We ran PBEsol+D3(BJ) on SnAgSb (F-43m) (+1.5% uniaxial strain along [001]) (remark: without LO-TO splitting) and found that its highest Γ-point phonon frequency is 125 cm⁻¹.
We ran r2SCAN on Al2Zn2Sc (I4/mmm) and found that its first-neighbor distance r(Zn–Zn) is 2.31 Å, its first-neighbor distance r(Zn–Al) is 2.53 Å and its first-neighbor distance r(Sc–Zn) is 3.01 Å.
We ran r2SCAN on Ba4IrAu (I4/mcm) and found that its reflectance (λ = 450 nm) is 33 %, its reflectance (λ = 550 nm) is 34 %, its reflectance (λ = 633 nm) is 36 % and its reflectance (λ = 650 nm) is 38 %.
When ordered Sn0.5Ge0.5Se (Pmn21) is calculated with rev-vdW-DF2, the crystal density is 5.72 g/cm³ and the formation energy with respect to competing phases is 11 meV/atom.
We ran r2SCAN on GaIr5Fe4 (P4/mmm) and found that its single-crystal elastic constant C11 is 314 GPa, its single-crystal elastic constant C12 is 227 GPa, its single-crystal elastic constant C13 is 225 GPa, its single-crystal elastic constant C33 is 323 GPa, its single-crystal elastic constant C44 is 153 GPa and its single-crystal elastic constant C66 is 156 GPa.
We ran r2SCAN on NbOF3 (P212121) and found that its ε(0) is 11.
We ran r2SCAN on GaMoSb (I4mm) and found that its enthalpy of formation is 0.0 eV per atom.
When MgY2 (Cmcm) is calculated with r2SCAN, the K0 is 42 GPa.
When FeAgGdBaO5 (P4mm) is calculated with r2SCAN+U, the magnetic moment is 0.0 μB/atom.
We ran r2SCAN with HSE06 band edges on barium on the hafnium site in HfBaN2 (P4/nmm) and found that its ZPL position for hole capture by a center of charge -2 is 1.43 eV, its relaxation energy for hole capture in charge state -2 is 0.50 eV, its mean phonon energy ħω for hole capture at q = -2 is 34 meV, its lower limit on the Huang–Rhys factor for hole capture by a center of charge -2 is 14.8, its classical barrier for nonradiative hole capture in charge state -2 is 0.44 eV and its PL peak position for radiative hole capture by the -2 charge state is 0.93 eV.
We ran r2SCAN on the (10-10) surface of Fe7CoRh6 (R-3) and found that its surface energy is 2.3 J/m^2.
We ran HSE06 on MoRe2As7 (Fmm2) and found that its calculated energy gap is 1.3 eV.